Calculated properties

LDA+SOC run on NbCu2 [No. 139] finished: DOS near EF (about ±0.2 eV) = 0.712 states/eV per atom, Fermi-surface average of vF = 5.720 10⁵ m/s
PBEsol run on CuGa2AsTe2 [F222] (remark: doubtful: it relaxed to a cell whose proportions differ from the given one's by over 8%) finished: cell volume per atom = 25.5 Å3/atom
PBEsol run on B20 PtAl, Nb incorporated on the Pt sublattice (Nb_Pt), 1/16 substitution finished: ΔE_sub = 3.03 eV
PBEsol run on MgWS4 [P2/c], -4.5% biaxial strain in the (100) plane, other dimensions held finished: lowest optical phonon frequency at Γ (imaginary shown as negative) = 19.83 cm⁻¹